DFT results

When KAuTe (potassium gold telluride) (space group #194) is calculated with r²SCAN+rVV10, the volume of the conventional unit cell (6 atoms) is 182.2 Å³. We ran revTPSS on MgHg3Te4 (space group P-43m) and found that its volume of the conventional unit cell is 281.5 Å³ and its number of formula units Z is 1. We ran MACE-MPA-0 (machine-learned potential) on Ag₂GeS₂Te (space group #44) and found that its volume of the conventional unit cell (Z = 2) is 313.0 Å³ and its volume per atom is 26.09 Å³. When Pt₃Au intermetallic (space group #221) is calculated with WC, the volume of the conventional unit cell (4 atoms) is 62.70 Å³. When shandite-type Ni3Sn2S2 (space group R-3m) is calculated with DFT-r2SCAN, the volume of the conventional unit cell (hexagonal axes) is 342.1 Å³, the number of formula units Z is 3 and the volume per atom is 16.29 Å³. We ran DFT-r2SCAN on BaFeSn (space group P63/mmc) and found that its volume of the conventional unit cell (6 atoms) is 191.3 Å³. We ran r²SCAN+U on As₂Bi₁₄Mg₃Ni₅O₄₈ (space group #3) and found that its volume of the conventional unit cell (Z = 1) is 880.6 Å³. We ran PET-OMat-S (machine-learned potential) on CsSnTeS2 (space group P1) and found that its volume of the conventional unit cell is 389.0 Å³ and its number of atoms in the cell is 10. When Al₄Ga₂N₅P (space group #156) is calculated with DFT (LDA), the volume of the conventional unit cell is 141.6 Å³, the number of formula units Z is 1 and the volume per atom is 11.80 Å³. We ran DFT (LDA) on Cd4SSeTe2 (space group I-42m) and found that its volume of the conventional unit cell (16 atoms) is 466.9 Å³ and its volume per atom is 29.18 Å³. When Zr₅ScFe₄Cu₂ intermetallic (space group #139) is calculated with SevenNet-0 (machine-learned potential), the volume of the conventional unit cell (Z = 2) is 393.7 Å³. When K3Mn4F12 (space group P4/mmm) is calculated with r²SCAN+U, the volume of the conventional unit cell is 277.4 Å³, the number of atoms in the cell is 19 and the volume per atom is 14.60 Å³.